First-principles data

CuSiAsS (R3m) by DFT-LDA => volume of the unit cell (hexagonal axes, Z = 3) 219.8 Å³
NiCu (Cmmm) by DFT (PBE) => volume of the unit cell 45.69 Å³, number of formula units Z 2, volume per atom 11.42 Å³
ReMoO6 (P4/mbm) by DFT (PBEsol) => volume of the unit cell (Z = 2) 215.1 Å³
NaLi5F6 (P-3m1) by r2SCAN meta-GGA => volume of the unit cell (12 atoms) 103.3 Å³, volume per atom 8.610 Å³
Cs7K2Ag3As2I6 (R-3m) by r²SCAN+rVV10 => volume of the unit cell (hexagonal axes, Z = 6) 4728 Å³
Ag2InGaS4 (I-4) by r²SCAN+rVV10 => volume of the unit cell 363.2 Å³, number of formula units Z 2, volume per atom 22.70 Å³
Sn5S4Te (I4/m) by DFT-LDA => volume of the unit cell 493.1 Å³, number of formula units Z 2
NaSc2AsO6 (R3) by HSE06 hybrid DFT => volume of the unit cell (hexagonal axes, 30 atoms) 340.1 Å³
Pt3In2Sn2 (C2/m) by r2SCAN meta-GGA => volume of the unit cell 290.5 Å³, number of atoms in the cell 14
Ta5W4Co (P4/mmm) by r2SCAN meta-GGA => volume of the unit cell 162.9 Å³, number of formula units Z 1
Al2V3Mo7O18 (P1) by r²SCAN+U => volume of the unit cell 327.9 Å³, number of formula units Z 1
ordered MgS0.4Se0.2Te0.4 (R3m) by r²SCAN+D3(BJ)-ATM => volume of the unit cell (hexagonal axes, 30 atoms) 814.9 Å³
LaPt2Ge (Pnma) by PET-OMat-S (machine-learned potential) => volume of the unit cell 324.6 Å³, number of formula units Z 4
Fe6SiB2 (Immm) by r2SCAN meta-GGA => volume of the unit cell 359.3 Å³, number of formula units Z 4, volume per atom 9.980 Å³
RbMg2Hg2As3 (Pmmm) by DFT (PBEsol) => volume of the unit cell 205.3 Å³, number of atoms in the cell 8
Nb20Co3Pt6Al (P2/m) by r2SCAN meta-GGA => volume of the unit cell (30 atoms) 496.5 Å³, volume per atom 16.55 Å³
MgSnO2 (R3m) by DFT-LDA => volume of the unit cell (hexagonal axes, Z = 3) 176.4 Å³, volume per atom 14.70 Å³
La2PtSi2 (C2/m) by r2SCAN meta-GGA => volume of the unit cell 465.2 Å³, number of formula units Z 4
KLiO (P4/nmm) by DFT (PBEsol) => volume of the unit cell (6 atoms) 77.03 Å³
BeZnS2 (P3m1) by DFT (PBEsol) => volume of the unit cell 66.74 Å³, number of atoms in the cell 4, volume per atom 16.69 Å³
La3Y3Zn3AlTl2 (Imm2) by MACE-MPA-0 (machine-learned potential) => volume of the unit cell (24 atoms) 638.4 Å³
Sc2Ga3 (Cmcm) by r2SCAN meta-GGA => volume of the unit cell 365.8 Å³, number of formula units Z 4
Ba3Pd7Pt2 (R-3m) by r2SCAN meta-GGA => volume of the unit cell (hexagonal axes) 738.0 Å³, number of atoms in the cell 36, volume per atom 20.50 Å³
LiNaBr2 (P4/mmm) by DFT (PBE) => volume of the unit cell 287.1 Å³, number of atoms in the cell 12, volume per atom 23.92 Å³
WNi3 (P4/mmm) by DFT (PBEsol) => volume of the unit cell (Z = 1) 46.91 Å³
LaLuSc2O6 (P-3m1) by DFT (PBE) => volume of the unit cell 143.2 Å³, number of atoms in the cell 10
AuInSn2 (P-3m1) by DFT-LDA => volume of the unit cell (4 atoms) 99.69 Å³
Ba2La5As2Se3S2 (I4/mmm) by DFT (PBEsol) => volume of the unit cell (28 atoms) 801.6 Å³
La4Ag3O4S4 (I-42m) by r2SCAN meta-GGA => volume of the unit cell (Z = 2) 585.3 Å³
GeGaAsS (P3m1) by DFT-LDA => volume of the unit cell 88.11 Å³, number of formula units Z 1, volume per atom 22.03 Å³
ZrV3Co2 (Fmm2) by MACE-MPA-0 (machine-learned potential) => volume of the unit cell (Z = 4) 336.3 Å³, volume per atom 14.01 Å³
ZnNiCd2F8 (Immm) by PET-OMat-S (machine-learned potential) => volume of the unit cell 334.1 Å³, number of formula units Z 2